With DFT (r2SCAN), we obtain for CaRu/a-Al2O3 (remark: a learned potential made the glass; this method failed a lab check: effective work function on HfO₂) a gate electrode EWF of 3.29 eV.

With DFT (r2SCAN), we obtain for K2GeH2(02-1) surface (P-1, triclinic) a specific surface energy of 0.20 J/m2.